First-principles data

formula  symmetry  case  theory  remark  result
Fr2LiCrF6 (francium lithium chromium fluoride)  P-3m1  -  r2SCAN with spin–orbit coupling  -  spin magnetization 0.20 T
CsLiMgO2 (cesium lithium magnesium oxide)  C2/m  -  MACE-MPA-0 (machine-learned potential)  -  lowest zone-center optical phonon frequency (negative if imaginary) 34.51 cm^-1
LaBi2 intermetallic  Cmmm  -  PBEsol  -  electronic DOS in a window of about ±0.2 eV centered on the Fermi energy 0.525 states/eV per atom; energy difference ΔE with respect to the Cmcm phase 8.26 meV per atom
BiRuSe (bismuth ruthenium selenide)  P21/c  -  r2SCAN  -  electron effective mass m* 0.49 mₑ
ZnSiAsP  I212121  P_As defect, growth conditions giving the lowest defect formation energy  r2SCAN with HSE06 band edges  -  defect formation energy ΔHD,q (q = 0, EF = EV) -0.05 eV
ZrVAu intermetallic  P4/nmm  pressurized to 2.5 GPa  SG4  -  V/N 17.0 Å^3/atom
Sr2Ni2In3 intermetallic  C2/m  -  r2SCAN  -  interband part of Im ε(ω) at a photon energy of 0.5 eV 53; interband part of Im ε(ω) at a photon energy of 0.75 eV 40; interband part of Im ε(ω) at a photon energy of 1 eV 26; interband part of Im ε(ω) at a photon energy of 1.25 eV 21; interband part of Im ε(ω) at a photon energy of 1.5 eV 19; interband part of Im ε(ω) at a photon energy of 2 eV 15
Y5Mg3 intermetallic  P4/mmm  -  r2SCAN  -  magnetization M 0.00 μB/atom
TiMo4Ga2 intermetallic  Pmm2  -  r2SCAN  -  decomposition energy ΔEd (compound minus competing phases) 20 meV per atom; cohesive energy 4.96 eV atom⁻¹; density of states at the Fermi level 0.45 per eV per atom
Zr3Ru5Si2 (zirconium ruthenium silicide)  P4/mbm  -  r2SCAN  -  calculated band gap Eg 0.00 eV
Y3Zn intermetallic  Immm  -  r2SCAN  -  worst-axis resistivity scaling figure of merit ρ0 × λ 26.0 ×10⁻¹⁶ Ω m²
bilayer HfSe3  -  -  r2SCAN+rVV10  this method failed a lab check: work of separation  W_sep 0.331 J/m^2
SrZn2O3 (strontium zinc oxide)  Immm  (001) in-plane biaxial strain of -4.5%  vdW-DF2  -  V/N 12.7 Å^3/atom
Ga2PSb  I-42d  S substituting for P, 1 in 10  HSE06  -  calculated largest energy gap near the Fermi level 1.358 eV; calculated energy gap between occupied and unoccupied states 0.000 eV
CuAg4Te3Se8  C2/m  -  r2SCAN  -  number of electrons in occupied 4d states per Ag atom 9.8; DOS-weighted average of E − EF over occupied Ag 4d states -4.15 eV; number of electrons in occupied 3d states per Cu atom 9.6; DOS-weighted average of E − EF over occupied Cu 3d states -2.74 eV; number of electrons in occupied 5s states per Te atom 2.0; DOS-weighted average of E − EF over occupied Te 5s states -11.65 eV
C5H7Cl3N2O  P21/c  -  r2SCAN+rVV10  -  calculated smallest direct band-gap energy Eg,dir 2.64 eV